{"compound": "titanium molybdenum germanide TiMoGe2", "space_group": "P4mm", "method": "r²SCAN", "density of states within about 0.2 eV of the Fermi level [states/eV per atom]": 0.449, "mean Fermi velocity [10⁵ m/s]": 5.497, "shear modulus (Hill average) [GPa]": 88.41, "Young's modulus (Hill average) [GPa]": 224.2, "elastic constant C11 [GPa]": 254.1, "elastic constant C12 [GPa]": 97.76}
{"compound": "L12 ScAl3", "space_group": "Pm-3m", "system": "+1.6% biaxial strain in the (111) plane", "method": "PBEsol", "density of states within about 0.2 eV of the Fermi level [states/eV per atom]": 0.343, "mean Fermi velocity [10⁵ m/s]": 6.841, "Drude plasma energy (mean over directions) [eV]": 5.711, "Drude plasma energy (in the basal plane) [eV]": 5.707, "Drude plasma energy (along c) [eV]": 5.718, "resistivity times mean free path, ρλ (mean over directions) [10⁻¹⁶ Ω m²]": 12.79}
{"compound": "W7Ti intermetallic", "space_group": "Pm-3", "method": "PBE", "remark": "doubtful", "density of states within about 0.2 eV of the Fermi level [states/eV per atom]": 0.758}
{"compound": "LiGa3", "space_group": "Pm-3m", "method": "SCAN", "density of states within about 0.2 eV of the Fermi level [states/eV per atom]": 0.303, "mean Fermi velocity [10⁵ m/s]": 13.87}